PET-OMat-S (machine-learned potential) gives Ti2CuAl (space group P4/mmm) a unit-cell volume (Z = 1) of 61.04 Å³ and a volume per atom of 15.26 Å³.

DFT-r2SCAN gives WGa (space group Fd-3m, No. 227) a unit cell volume (Z = 8) of 243.7 Å³.